First-principles data

Calculations on monoclinic Mn4HTe2Br3 (space group P21, monoclinic) with hybrid DFT (HSE06) yield a calculated least direct gap of 1.19 eV.

With DFT (r2SCAN), we obtain for tetragonal Ag3Au4Al (space group P4/mmm, tetragonal) a shear modulus of 26.8 GPa, a Young's modulus of 75.2 GPa, a Poisson ratio of 0.40, a density of 13.9 g/cm³, a hydrostatic bulk modulus of 128 GPa and a universal anisotropy index of 1.6.

Calculations on orthorhombic CeNiAl4 (space group Cmcm, orthorhombic) with DFT (r2SCAN) yield an electrons per atom (filled shells, Al 3p) of 2.0 and a band centre from the Fermi level (filled shells, Al 3p) of -3.24 eV.

Calculations on Sm2PdO4 (space group P21/c) with r2SCANh yield a density of 8.09 g/cm³ and an energy above competing phases of 15 meV/atom.

Calculations on monoclinic ZrSnS2Se2 (space group Cm, monoclinic) ((010)-plane biaxial strain: +3%) with r2SCANh yield a calculated band gap of 0.50 eV.

Calculations on monoclinic Ag2B2Se3S (space group C2, monoclinic) with hybrid DFT (HSE06) yield a calculated band gap of 2.56 eV.

With r2SCAN + SOC, we obtain for electrons in SrO3 (space group Aea2) a Seebeck coefficient at 300 K (doping 1e+18 per cm³) of -526 μV/K, a Seebeck coefficient at 300 K (doping 1e+19 per cm³) of -330 μV/K, a Seebeck coefficient at 300 K (doping 1e+20 per cm³) of -150 μV/K and a Seebeck coefficient at 300 K (doping 1e+21 per cm³) of -43 μV/K.

With DFT (r2SCAN), we obtain for monoclinic Sr2ZnAl3 (space group Cm, monoclinic) an elastic constant (C44) of 41.6 GPa, an elastic constant (C55) of 26.1 GPa, an elastic constant (C66) of 41.8 GPa, an elastic constant (C15) of -5.4 GPa, an elastic constant (C25) of 4.8 GPa and an elastic constant (C35) of -8.4 GPa.

Calculations on the (11-20) trigonal K2CuIrH6 surface (space group P-3m1, trigonal) (thickness t = 8.4 Å) with DFT-LDA yield a surface electron affinity of 2.57 eV.

With r2SCAN+U and HSE06, we obtain for YFeTeO6 (space group P-31c) an electronic permittivity of 3.85, an ionic permittivity of 9.85, a refractive index of 1.96, a birefringence of 0.164, a reflectance below the gap of 0.106 and an electronic polarisability of 13.0 Å³ per formula unit.

Calculations on tetragonal La2YAg3 (space group P4/mmm, tetragonal) with DFT (r2SCAN) yield a mean Bader basin volume (La) of 25.0 Å³, a mean Bader basin volume (Y) of 17.3 Å³ and a mean Bader basin volume (Ag) of 30.3 Å³.

Calculations on the (0001) rhombohedral CoPt2Al4 surface (space group R-3m, rhombohedral) (thickness t = 13.5 Å) with r2SCAN+SOC (remark: doubtful) yield a work function of 4.32 eV.

With HSE06 + SOC, we obtain for the gallium nitride/In0.125Ga0.875N heterojunction (substrate: GaN(0001)) an electron barrier from the first layer into the second of -0.339 eV, a calculated first layer's gap of 3.223 eV and a calculated second layer's gap of 2.746 eV.

Calculations on SrGeO3 (space group Pm-3m) with B3LYP yield an elastic constant C33 of 299 GPa, an elastic constant C44 of 154 GPa and an elastic constant C66 of 154 GPa.

Calculations on Cu2Ga2O5 (space group P-1) with DFT (r2SCAN) yield a density of 6.00 g/cm³, an energy above competing phases of 97 meV/atom and a cohesive energy of 4.48 eV/atom.

In experiments on NaLiAl4Si2O10(OH)2 (ephesite), the refractive index is 1.592 (at 589 nm, least principal value). Calculations on monoclinic NaLiAl4Si2O10(OH)2 (space group C2, monoclinic) with r2SCAN shifted to the HSE06 gap yield a refractive index at long wavelengths of 1.59, an electronic permittivity of 2.53, a refractive index at 589 nm of 1.60, a birefringence at long wavelengths of 0.003, a birefringence at 589 nm of 0.004 and a Abbe number of 83.